Computed values

Formula & Symmetry & Theory & Result \\
\hline
Pd7Se2 & P21/c & r2SCAN meta-GGA & resistivity times mean free path along worst axis 28.7 ×10⁻¹⁶ Ω m² \\
Sc2Ag4Zn5 & Fmmm & r2SCAN meta-GGA & resistivity times mean free path along worst axis 19.0 ×10⁻¹⁶ Ω m² \\
tetragonal Ba$_{2}$InPd$_{3}$Sn$_{4}$ & P$\bar{4}$m2 & r2SCAN meta-GGA & resistivity times mean free path along worst axis 35.5 ×10⁻¹⁶ Ω m² \\
MgFe2P2 & I4/mmm & r2SCAN meta-GGA & resistivity times mean free path along worst axis 48.4 ×10⁻¹⁶ Ω m² \\
orthorhombic InIrY$_{3}$ & Fmmm & r2SCAN meta-GGA & resistivity times mean free path along worst axis 34.3 ×10⁻¹⁶ Ω m²; spin polarisation of current 13 % \\
Ca3Rh2Si2 & Pbcm & r2SCAN meta-GGA & resistivity times mean free path along worst axis 131 ×10⁻¹⁶ Ω m² \\
orthorhombic Pd$_{5}$SiY$_{3}$ & Imma & r2SCAN meta-GGA & resistivity times mean free path along worst axis 38.9 ×10⁻¹⁶ Ω m² \\
Sc4RhPt3 & P4/mmm & r2SCAN meta-GGA & resistivity times mean free path along worst axis 8.82 ×10⁻¹⁶ Ω m² \\